Simulation summary

Calculations on AgO8P2Sr2 in C2/m with DFT-r2SCAN yield a mean field temperature of 175 K, a Curie Weiss temperature of -182 K, a magnon bandwidth of 92 meV and a fastest magnon speed of 73 km/s.
With DFT-r2SCAN, we obtain for MgSc5Sn3 in P63/mcm a mean field temperature of 611 K, a Curie Weiss temperature of 611 K and a magnon bandwidth of 457 meV.
Calculations on CaF6Nb in C2 with DFT-r2SCAN yield a mean field temperature of 1.1 K and a Curie Weiss temperature of 1.1 K.
With r2SCAN+rVV10, we obtain for GdK3P2 in Ibam a mean field temperature of 7.2 K, a Curie Weiss temperature of 7.2 K and a magnon bandwidth of 1.1 meV.
Calculations on CsO4PtRb2 in Immm with DFT-r2SCAN yield a mean field temperature of 34 K and a Curie Weiss temperature of -34 K.
Calculations on K2O12Os3W in Cm with DFT-r2SCAN yield a mean field temperature of 546 K, a Curie Weiss temperature of -456 K, a magnon bandwidth of 155 meV, a fastest magnon speed of 35 km/s and a slowest magnon speed of 12 km/s.
Calculations on Na4FeCl6F in F-43m with r2SCAN+U+rVV10 yield a mean field temperature of 4.7 K, a Curie Weiss temperature of -14 K, a magnon bandwidth of 0.97 meV and a fastest magnon speed of 0.81 km/s.
With DFT-r2SCAN, we obtain for Fe2S4Tl3 in Pnma a mean field temperature of 1020 K, a Curie Weiss temperature of -520 K, a fastest magnon speed of 42 km/s and a slowest magnon speed of 9.2 km/s.
Calculations on AlMgO4V in Imma with DFT-r2SCAN yield a mean field temperature of 435 K and a Curie Weiss temperature of -382 K.
Calculations on KLiMn2O12Si4 in C2/m with r2SCAN+U yield a mean field temperature of 240 K, a Curie Weiss temperature of -238 K, a magnon bandwidth of 13 meV and a fastest magnon speed of 4.6 km/s.
Calculations on CrF3H6N2 in C2/m with r2SCAN+U+rVV10 yield a mean field temperature of 64 K and a Curie Weiss temperature of -64 K.
With DFT-r2SCAN, we obtain for Ba2IrO6Zr in Fm-3m a mean field temperature of 342 K, a Curie Weiss temperature of 342 K and a magnon bandwidth of 247 meV.